Simulation summary

WTe2 (tungsten ditelluride), isolated sheet, 180°-twisted bilayer with Te in the hollow position by rev-vdW-DF2 -> binding energy per unit area between the two layers 0.294 J m⁻²
SSeW, isolated sheet, two monolayers in the same orientation, sulfur above selenium by DFT-LDA -> binding energy per unit area between the two layers 0.080 J m⁻²
BiSbSeTe2, isolated sheet, parallel-stacked bilayer, Te on top of Te by PBE+D3 -> binding energy per unit area between the two layers 0.209 J m⁻²
SnSe2 (tin diselenide), isolated sheet, bilayer, parallel stacking, Se above subsurface Se by PBE+D3(BJ) -> binding energy per unit area between the two layers 0.351 J m⁻²
ZrCl (zirconium monochloride), isolated sheet, bilayer, one layer rotated by 180°, Cl directly above Cl by DFT-LDA -> binding energy per unit area between the two layers 0.113 J m⁻²
BiSbSe2Te, isolated sheet, parallel-stacked bilayer, Se on top of Se by PET-OMat-S+D3(BJ) (machine-learned potential) -> binding energy per unit area between the two layers 0.182 J m⁻²
Bi2Te3 (bismuth telluride), isolated sheet, bilayer, parallel stacking, Te above subsurface Te by PBE+D3(BJ) -> binding energy per unit area between the two layers 0.448 J m⁻²
SSeZr, isolated sheet, double layer, interlayer rotation 180°, S at the Zr top site by PBE+D3(BJ) -> binding energy per unit area between the two layers 0.382 J m⁻²
WS2 (tungsten disulfide), isolated sheet, bilayer, one layer rotated by 180°, S directly above S by MACE-MPA-0+D3(BJ) (machine-learned potential) -> binding energy per unit area between the two layers 0.333 J m⁻²
Si, sheet, two layers, parallel, Si over a hollow by r2SCAN+rVV10 -> binding energy per unit area between the two layers 0.908 J m⁻²
BiSbSe3, isolated sheet, bilayer, parallel stacking, Se above subsurface Se by PET-OMat-S+D3(BJ) (machine-learned potential) -> binding energy per unit area between the two layers 0.363 J m⁻²
SbScSe2Te, isolated sheet, double layer, no relative rotation, tellurium above deeper-lying selenium by PET-MAD-S 1.6+D3(BJ) (machine-learned potential) -> binding energy per unit area between the two layers 0.442 J m⁻²
Bi2Se3 (bismuth selenide), isolated sheet, bilayer, parallel stacking, Se above subsurface Se by PBE+D3 -> binding energy per unit area between the two layers 0.329 J m⁻²
MoS2 (molybdenum disulfide), isolated sheet, bilayer, parallel stacking, S above a hollow site by PBE+D3(BJ) -> binding energy per unit area between the two layers 0.503 J m⁻²
LuTlPI, sheet, two layers, turned 180°, Tl over Lu by rev-vdW-DF2 -> binding energy per unit area between the two layers 0.218 J m⁻²
ZrS2, sheet, two layers, turned 180°, S over Zr by PBE+D3(BJ) -> binding energy per unit area between the two layers 0.363 J m⁻²
GaInSSe, isolated sheet, 180°-twisted bilayer with Se in the hollow position by PBEsol+D3 -> binding energy per unit area between the two layers 0.307 J m⁻²
BiSbTe3, isolated sheet, double layer, interlayer rotation 180°, Te at the Sb top site by PBE+D3(BJ) -> binding energy per unit area between the two layers 0.425 J m⁻²
Bi2SeTe2, isolated sheet, two monolayers in the same orientation, tellurium above bismuth by PBE+D3(BJ) -> binding energy per unit area between the two layers 0.372 J m⁻²
InGaS2, sheet, two layers, turned 180°, S over S by PBE+D3(BJ) -> binding energy per unit area between the two layers 0.189 J m⁻²
PtSe2, sheet, two layers, parallel, Se over Se by PBE+D3(BJ) -> binding energy per unit area between the two layers 0.295 J m⁻²
InGaSe2, sheet, two layers, turned 180°, Se over In by PBE+D3(BJ) -> binding energy per unit area between the two layers 0.293 J m⁻²
SSeSn, isolated sheet, two monolayers in the same orientation, selenium above tin by PET-OMat-S+D3(BJ) (machine-learned potential) -> binding energy per unit area between the two layers 0.325 J m⁻²
Al2SSe, isolated sheet, bilayer, parallel stacking, Se above a hollow site by PBE+D3(BJ) -> binding energy per unit area between the two layers 0.273 J m⁻²